Simulation summary

When zircon-type TbVO<sub>4</sub> is calculated with revPBE, the conventional cell volume (24 atoms) is 337.7 Å³.
We ran SevenNet-l3i5 (machine-learned potential) on BaSrCa<sub>2</sub>Zr<sub>2</sub>Ti<sub>2</sub>O<sub>12</sub> in R3m, No. 160 and found that its conventional cell volume (hexagonal axes) is 818.9 Å³ and its number of formula units Z is 3.
When rock-salt TiC in Fm-3m is calculated with GFN1-xTB (tight binding), the conventional cell volume (8 atoms) is 78.39 Å³ and the volume per atom is 9.799 Å³.
We ran DFT (r2SCAN) on RhPt<sub>4</sub>Al<sub>5</sub> in P4/m, No. 83 and found that its conventional cell volume (Z = 1) is 142.1 Å³.